DFT results

According to HSE06+D3, SrIn2As2 (space group P6_3/mmc, #194) has a bulk modulus B of 56 GPa.